First-principles data

MoRu$_{4}$Cu (space group I422, tetragonal), lattice parameters set to MoCo$_{4}$Cu values by PBEsol -> R(589 nm) 65.33 %, real part of the complex refractive index at 589 nm 4.374, extinction coefficient at 589 nm 4.646, real part of the complex refractive index at 193 nm 1.289, extinction coefficient at 193 nm 3.057
wurtzite gallium nitride, Hf dopant on a Ga site, 1-in-18 replacement by mBJ -> R(589 nm) 8.542 %, real part of the complex refractive index at 589 nm 1.824, extinction coefficient at 589 nm 0.044, real part of the complex refractive index at 193 nm 2.942
arsenic dioxide (space group Im$\bar{3}$m, cubic) by r²SCAN+D3(BJ) -> R(589 nm) 54.66 %, real part of the complex refractive index at 589 nm 1.362, extinction coefficient at 589 nm 2.537, real part of the complex refractive index at 193 nm 2.190, extinction coefficient at 193 nm 0.714
tungsten diarsenide (space group C2/m, monoclinic) by r2SCAN -> R(589 nm) 45.47 %, real part of the complex refractive index at 589 nm 4.211, extinction coefficient at 589 nm 1.932, real part of the complex refractive index at 193 nm 1.951, extinction coefficient at 193 nm 3.049
Ti$_{6}$GeSb (space group Amm2, orthorhombic), m/n superlattice, m = 1, n = 1 by SCAN -> R(589 nm) 54.44 %, real part of the complex refractive index at 589 nm 3.156, extinction coefficient at 589 nm 3.231, real part of the complex refractive index at 193 nm 1.552, extinction coefficient at 193 nm 2.432
InFeTa$_{2}$O$_{8}$ (space group Cm, monoclinic) by r2SCAN (remark: doubtful: two programs disagree under PBEsol) -> R(589 nm) 15.39 %, real part of the complex refractive index at 589 nm 2.291, extinction coefficient at 589 nm 0.001, extinction coefficient at 193 nm 1.241
Rb$_{3}$RhH$_{6}$ (space group Fm$\bar{3}$m, cubic), at 3 gigapascals by HSE06+BSE -> R(589 nm) 10.93 %, real part of the complex refractive index at 589 nm 1.988